Compound  Symmetry  Theory  N(EF) with SOC [per eV per atom]
Zr3Pd2PtIn3  P-62m  r2SCAN  0.33
La5Ge2Te2  Cmce  r2SCAN+rVV10  0.82